Calculated properties

1. cubic MgAl$_{2}$O$_{4}$ (100) on top of cubic GaP (100), fit 2: r2SCAN+rVV10 closest atomic contact across the interface 1.91 Å, interfacial dipole 0.644 eV
2. P4/mmm MnIr(110) on Pm-3m KMgH3(110): r2SCAN+rVV10 closest atomic contact across the interface 1.62 Å, interfacial dipole 1.48 eV
3. trigonal Ta$_{2}$C (10$\bar{1}$0) on top of orthorhombic AlGaN$_{2}$ (010) [wurtzite (10-10)]: r2SCAN+rVV10 closest atomic contact across the interface 1.96 Å, interfacial dipole 0.204 eV
4. face-centered cubic Al (100) on top of tetragonal FeGa$_{3}$ (001): r2SCAN+rVV10 closest atomic contact across the interface 2.41 Å, interfacial dipole -0.04 eV
5. GdFeO3-type SrRuO$_{3}$ (010) on top of tetragonal Cu$_{2}$WS$_{4}$ (001): r2SCAN+rVV10 closest atomic contact across the interface 2.28 Å, interfacial dipole -0.42 eV
6. monoclinic Cu$_{6}$Sn$_{5}$ (100) on top of cubic ZnSe (110): r2SCAN+rVV10 closest atomic contact across the interface 2.41 Å, interfacial dipole -0.21 eV
7. monoclinic Nb$_{2}$Se (001) on top of rhombohedral NaLuS$_{2}$ (10$\bar{1}$4): r2SCAN+rVV10 closest atomic contact across the interface 2.66 Å, interfacial dipole 0.06 eV
8. orthorhombic Sr$_{2}$In$_{2}$O$_{5}$ (100) on top of monoclinic Ga$_{2}$O$_{3}$ (100), fit 2: r2SCAN+rVV10 closest atomic contact across the interface 1.80 Å
9. tetragonal NbP (001) on top of hexagonal GaN (10$\bar{1}$0): r2SCAN+rVV10 closest atomic contact across the interface 2.08 Å
10. cubic Laves phase YRh$_{2}$ (100) on top of tetragonal CaMoO$_{4}$ (001): r2SCAN+rVV10 closest atomic contact across the interface 2.18 Å, interfacial dipole -0.0188 eV
11. Im-3m Li(111) on Fddd RuGa2(001), fit 2: r2SCAN+rVV10 closest atomic contact across the interface 2.57 Å, interfacial dipole -1.63 eV
12. Pnma IrGe(101) on Fd-3m Ge(111): r2SCAN+rVV10 closest atomic contact across the interface 2.45 Å, interfacial dipole 0.200 eV
13. tetragonal NbP (103) on top of cubic BeSe (110): r2SCAN+rVV10 closest atomic contact across the interface 2.14 Å, interfacial dipole 0.26 eV
14. delafossite PtCoO$_{2}$ (01$\bar{1}$2) on top of orthorhombic Sc$_{2}$Se$_{3}$ (001): r2SCAN+rVV10 closest atomic contact across the interface 2.03 Å, interfacial dipole 0.13 eV
15. full-Heusler Co$_{2}$FeAl (110) on top of hexagonal Si$_{3}$N$_{4}$ (10$\bar{1}$0): r2SCAN+rVV10 closest atomic contact across the interface 2.01 Å, interfacial dipole -0.624 eV
16. pyrite CuS$_{2}$ (100) on top of tetragonal Ba$_{2}$OTe (001): r2SCAN+rVV10 closest atomic contact across the interface 3.29 Å, interfacial dipole 1.09 eV
17. Pm-3m ScPd3(100) on Pnma PrScO3(101), fit 3: r2SCAN+rVV10 closest atomic contact across the interface 2.13 Å, interfacial dipole 2.30 eV
18. cubic HfC (100) on top of monoclinic Te$_{2}$O$_{5}$ (001): r2SCAN+rVV10 closest atomic contact across the interface 2.03 Å, interfacial dipole -2.06 eV
19. tetragonal Mo$_{3}$B$_{2}$ (100) on top of hexagonal YCuO$_{2}$ (11$\bar{2}$2): r2SCAN+rVV10 closest atomic contact across the interface 2.04 Å, interfacial dipole 0.722 eV
20. TiSi$_{2}$ (111) [Fddd] on top of tetragonal AlGaAs$_{2}$ (100) [zincblende (110)]: r2SCAN+rVV10 closest atomic contact across the interface 2.39 Å, interfacial dipole 0.34 eV
21. body-centered cubic Nb (110) on top of monoclinic B$_{4}$C (010): r2SCAN+rVV10 closest atomic contact across the interface 2.15 Å
22. tetragonal NbRu (101) on top of cubic AlP (110): r2SCAN+rVV10 closest atomic contact across the interface 2.43 Å, interfacial dipole 0.174 eV
23. tetragonal ZnSiAs$_{2}$ (100) on top of cubic ZnS (100), fit 2: r2SCAN+rVV10 minimum atom–atom separation across the interface 2.31 Å